First-principles data

Within r²SCAN+rVV10, MgGe2Se5 [I-42d] is found to have a unit cell volume of 1727 Å³ and a number of formula units Z of 8.

hexagonal Co-Cu compound CoCu [No. 194] was studied in EAM (force field), where its unit cell volume (Z = 2) equals 45.56 Å³.

KFe5CrS7 [Cm] was studied in r2SCAN meta-GGA, where its unit cell volume (Z = 2) equals 543.2 Å³ and its volume per atom equals 19.40 Å³.

Within r2SCAN meta-GGA, orthorhombic Y-Co-Ga compound Y2Co3Ga9 [No. 63] is found to have a unit cell volume (Z = 4) of 862.4 Å³ and a volume per atom of 15.40 Å³.

monoclinic Nb-Ni compound Nb2Ni [No. 12] was studied in r2SCAN meta-GGA, where its unit cell volume equals 92.32 Å³ and its number of atoms in the cell equals 6.

orthorhombic perovskite scandium chromite was studied in r²SCAN+U, where its unit cell volume equals 199.4 Å³ and its number of atoms in the cell equals 20.

Within HSE06+D3(BJ), monoclinic hafnium zirconium titanium sulfide (HfZrTiS6) [No. 8] is found to have a unit cell volume of 364.1 Å³ and a number of atoms in the cell of 18.

Within DFT-LDA, tetragonal SrPd2SiAs [No. 107] is found to have a unit cell volume of 181.7 Å³ and a number of formula units Z of 2.

BaMgAs2 [P-6m2] was studied in SevenNet-0 (machine-learned potential), where its unit cell volume (Z = 1) equals 113.4 Å³ and its volume per atom equals 28.35 Å³.

tetragonal ruthenium tungsten oxide (RuWO4) [No. 109] was studied in r²SCAN+U, where its unit cell volume equals 262.6 Å³ and its number of formula units Z equals 4.

Cs4TlBi3 [Pmm2] was studied in DFT (PBEsol), where its unit cell volume (Z = 1) equals 396.3 Å³.

NbSiAs [P4/nmm] was studied in r2SCAN meta-GGA, where its unit cell volume (Z = 2) equals 97.04 Å³ and its volume per atom equals 16.17 Å³.

Within PET-OMat-S (machine-learned potential), trigonal B2NP [No. 156] is found to have a unit cell volume (Z = 1) of 35.22 Å³.

trigonal MgCdSTe [No. 156] was studied in r2SCAN meta-GGA, where its unit cell volume equals 116.4 Å³ and its number of formula units Z equals 1.

Within HSE06 hybrid DFT, SnSiO4 [Pmmm] is found to have a unit cell volume of 119.8 Å³ and a number of formula units Z of 2.

trigonal barium manganese tantalate (Ba3MnTa2O9) [No. 164] was studied in r²SCAN+U, where its unit cell volume equals 210.9 Å³, its number of formula units Z equals 1 and its volume per atom equals 14.06 Å³.

rhombohedral barium lanthanum oxide (BaLa2O4) [No. 166] was studied in r²SCAN+rVV10, where its unit cell volume (hexagonal axes, Z = 3) equals 370.2 Å³.

tetragonal lanthanum titanium aluminum carbide (La5TiAl2C2) [No. 139] was studied in HSE06 hybrid DFT, where its unit cell volume equals 512.5 Å³ and its number of formula units Z equals 2.

tetragonal Sr-Au-Zn compound SrAu5Zn [No. 119] was studied in MACE-MPA-0 (machine-learned potential), where its unit cell volume (14 atoms) equals 282.8 Å³ and its volume per atom equals 20.20 Å³.

tetragonal thulium aluminum sulfide (TmAl3S6) [No. 97] was studied in r2SCAN meta-GGA, where its unit cell volume equals 884.8 Å³ and its number of atoms in the cell equals 40.

monoclinic hafnium titanium sulfide (HfTi2S6) [No. 12] was studied in r2SCAN meta-GGA, where its unit cell volume equals 384.3 Å³ and its number of atoms in the cell equals 18.

HfS3 [P21/m] was studied in PET-OMat-S+D3(BJ) (machine-learned potential), where its unit cell volume equals 158.4 Å³ and its number of atoms in the cell equals 8.

Within r2SCAN meta-GGA, WTi2Ge3 [Amm2] is found to have a unit cell volume of 188.1 Å³ and a number of formula units Z of 2.

tetragonal Cr-Pd-Ag compound CrPd2Ag [No. 123] was studied in PET-OMat-S (machine-learned potential), where its unit cell volume (Z = 1) equals 62.54 Å³.